DFT results

1. LaPt2(100) (Fd-3m)/Ca2Sn(001) (Pnma) interface: r²SCAN+rVV10 (remark: this method failed a lab check: work of separation) work of separation 1.81 J/m²
2. UPu2S4 in Pbam: r²SCAN formation enthalpy -2.0 eV/atom
3. RbK3F4 in Cmmm: r²SCAN formation enthalpy -2.9 eV/atom
4. YNpSb2 in P4/mmm, (110) surface, 6.1 Å film: r²SCAN density of states within about 0.2 eV of the Fermi energy 0.120 states/eV per atom, spin polarisation of the electronic states near the Fermi level 82.50 %, highest spin magnetic moment among all atomic sites 3.945 μB